First-principles data

GGA-PBEsol gives a tetragonal CuGa4Pt(101) slab (P4/mmm, #123) (10.1 Å film) a N(E) within ~0.2 eV of EF of 0.404 states/eV per atom.
DFT-LDA predicts that IrSnTe4 (P2/m) has a N(E) within ~0.2 eV of EF of 0.370 states/eV per atom.
r2SCAN meta-GGA predicts that cubic Ni4RhTa (F-43m, #216) (-1% biaxial strain in the (111) plane) has a N(E) within ~0.2 eV of EF of 1.008 states/eV per atom, an elastic strain energy of 3.478 meV per atom and an average in-plane stress (tensile positive) of -4.829 GPa.
optB88-vdW predicts that SnPtS2Te2 (P3m1) (+2% biaxial strain in the (0001) plane) has a N(E) within ~0.2 eV of EF of 0.337 states/eV per atom.